First-principles data

Within r²SCAN, Ga₅CoZr (No. 123) is found to have an interband contribution to ε2 at 3 eV of 24 and an interband contribution to ε2 at 5 eV of 12.
Within r²SCAN, InSc₄SiC₂ (No. 187) is found to have an interband contribution to ε2 at 3 eV of 8.9 and an interband contribution to ε2 at 5 eV of 7.3.
Within r²SCAN, Ga₅Zn₂La₅ (No. 12) is found to have an interband contribution to ε2 at 3 eV of 11 and an interband contribution to ε2 at 5 eV of 7.7.
Within r²SCAN, NiTa₂Si₂ (No. 12) is found to have an interband contribution to ε2 at 0.5 eV of 65, an interband contribution to ε2 at 0.75 eV of 46, an interband contribution to ε2 at 1 eV of 38, an interband contribution to ε2 at 1.25 eV of 31, an interband contribution to ε2 at 1.5 eV of 25 and an interband contribution to ε2 at 2 eV of 19.
GaMg₃Sr₄ (No. 123) was studied in r²SCAN, where its interband contribution to ε2 at 0.5 eV equals 77, its interband contribution to ε2 at 0.75 eV equals 28, its interband contribution to ε2 at 1 eV equals 14, its interband contribution to ε2 at 1.25 eV equals 13, its interband contribution to ε2 at 1.5 eV equals 11 and its interband contribution to ε2 at 2 eV equals 12.
Zr2Cu2Sn (P4/mbm) was studied in r²SCAN, where its interband contribution to ε2 at 3 eV equals 13 and its interband contribution to ε2 at 5 eV equals 10.
Within r²SCAN, Zn₄RhY₅ (No. 123) is found to have an interband contribution to ε2 at 0.5 eV of 30, an interband contribution to ε2 at 0.75 eV of 19, an interband contribution to ε2 at 1 eV of 19, an interband contribution to ε2 at 1.25 eV of 17, an interband contribution to ε2 at 1.5 eV of 21 and an interband contribution to ε2 at 2 eV of 14.
Within r²SCAN, Ga₁₂PtTb₄ (No. 229) is found to have an interband contribution to ε2 at 3 eV of 18 and an interband contribution to ε2 at 5 eV of 8.6.